Computed values

zinc-blende HgSe (F-43m) | DFT-LDA | unit-cell volume: 225.2 Å³ | number of formula units Z: 4
Ni2In2SnSb (P-4m2) | GGA-PBEsol | unit-cell volume (Z = 1): 117.8 Å³
HgSnGePAs (Pm) | r2SCAN+rVV10 | unit-cell volume (Z = 1): 122.6 Å³
Pd2AgAu3 (P4/mmm) | r²SCAN | unit-cell volume (6 atoms): 99.24 Å³
Ta2WN3 (P-62m) | MACE-MPA-0 (machine-learned potential) | unit-cell volume: 65.82 Å³ | number of atoms in the cell: 6
AlGe2VO8 (Cmmm) | r2SCAN+rVV10 | unit-cell volume: 222.0 Å³ | number of atoms in the cell: 24 | volume per atom: 9.250 Å³
CoTiF6 (Fm-3m) | GGA-PBEsol | unit-cell volume: 458.2 Å³ | number of formula units Z: 4
BeGeSi2As2 (Cmc21) | r²SCAN | unit-cell volume: 474.0 Å³ | number of formula units Z: 4
NaAm3I8 (R-3m) | r2SCAN+rVV10 | unit-cell volume (hexagonal axes): 1503 Å³ | number of formula units Z: 3 | volume per atom: 41.74 Å³
SnSiGe2 (Amm2) | WC | unit-cell volume (16 atoms): 404.6 Å³
NaAgBr3 (P21/c) | r²SCAN | unit-cell volume (20 atoms): 551.8 Å³ | volume per atom: 27.59 Å³
Ni3SSe2 (Cmcm) | MACE-MPA-0 (machine-learned potential) | unit-cell volume: 408.9 Å³ | number of formula units Z: 4 | volume per atom: 17.04 Å³
TiF4 (I4/mmm) | PET-OMat-S+D3(BJ) (machine-learned potential) | unit-cell volume (10 atoms): 128.0 Å³
CdInSbSe (R3m) | r²SCAN | unit-cell volume (hexagonal axes, 12 atoms): 386.3 Å³
BiBr3 (C2/m) | rVV10 | unit-cell volume (16 atoms): 569.0 Å³ | volume per atom: 35.56 Å³
α-quartz SiO2 (P3221) | WC | unit-cell volume: 108.4 Å³ | number of formula units Z: 3